Compound; Space group; Case; Theory; Remark; Result
B5 N4 P1; I-4, no. 82; +2.4% [001] uniaxial strain, lateral dimensions fixed; GFN1-xTB (tight binding); -; "E_strained − E_unstrained 7.151 meV atom⁻¹; longitudinal stress in uniaxial tension (+) or compression (−) 13.45 GPa"
Mg1 S2; Pa-3, no. 205; biaxially strained by +2% in the (001) plane; DFT (PBEsol); -; "E_strained − E_unstrained 5.915 meV atom⁻¹; direction-averaged in-plane stress σip (positive for tension) 2.480 GPa"
Cs1 F6 Tc1; R-3m, no. 166; biaxially strained by +3% in the (0001) plane; DFT (PBEsol); -; "E_strained − E_unstrained 1.093 meV atom⁻¹; direction-averaged in-plane stress σip (positive for tension) 0.565 GPa"
gamma-TaNO; -; biaxially strained by -2.4% in the (100) plane; PET-OMAD-S (machine-learned potential); -; "E_strained − E_unstrained 16.48 meV atom⁻¹; direction-averaged in-plane stress σip (positive for tension) -8.174 GPa"
Mo9 Nb1 W2; Immm, no. 71; biaxially strained by +1.5% in the (010) plane; HISS; doubtful; E_strained − E_unstrained 10.46 meV atom⁻¹
V5Se2S2; C2/m; +1.2% biaxial strain in the (001) plane; PET-OMat-S (machine-learned potential); -; "E_strained − E_unstrained 2.703 meV atom⁻¹; direction-averaged in-plane stress σip (positive for tension) 2.385 GPa"
Ba1 O9 Sr2 Ti3; P4/mmm, no. 123; biaxially strained by +1% in the (100) plane; DFT (PBEsol); -; "E_strained − E_unstrained 2.516 meV atom⁻¹; direction-averaged in-plane stress σip (positive for tension) 3.548 GPa"
caesium hexafluoroosmate(V); R-3m, no. 166; +3.6% [1-100]/[11-20] shear strain; MACE-MPA-0 (machine-learned potential); -; "E_strained − E_unstrained 0.646 meV atom⁻¹; shear component of the stress tensor 0.269 GPa"
Mg2 Pb3 S3 Se2; R-3m, no. 166; biaxially strained by -2% in the (10-10) plane; r2SCAN meta-GGA; -; "E_strained − E_unstrained 6.424 meV atom⁻¹; direction-averaged in-plane stress σip (positive for tension) -2.162 GPa"
Ta2Co; I4/mcm; +3% uniaxial strain along [110]; PET-OMAD-S (machine-learned potential); -; "E_strained − E_unstrained 5.717 meV atom⁻¹; longitudinal stress in uniaxial tension (+) or compression (−) 3.978 GPa"
Cu1 Ga1 Se4 Sn1; I-4, no. 82; biaxially strained by +1% in the (001) plane; DFT (PBEsol); -; "E_strained − E_unstrained 0.723 meV atom⁻¹; direction-averaged in-plane stress σip (positive for tension) 0.526 GPa"
InSnF5; Immm; +1.5% biaxial strain in the (001) plane, other dimensions held; AM05; -; "E_strained − E_unstrained 2.784 meV atom⁻¹; direction-averaged in-plane stress σip (positive for tension) 1.376 GPa"